Computed values

## SrPbP (space group P4/nmm)
r2SCAN meta-GGA results
unit cell volume: 181.0 Å³
number of atoms in the cell: 6

## Mg3TeSe2 (space group Cc)
r²SCAN+rVV10 results
unit cell volume (Z = 4): 679.0 Å³